Simulation summary

We ran r²SCAN+rVV10 on O12Se2TlV3 in P6_3 (T = 300 K) and found that its median group velocity of heat-carrying phonons is 1.5 km/s. When AlGa3Se4 in P6_3mc (T = 600 K) is calculated with r²SCAN+rVV10, the v_median of heat carriers along the axis of smallest κ is 1.2 km/s and the τ_median of heat carriers along the axis of smallest κ is 39 ps.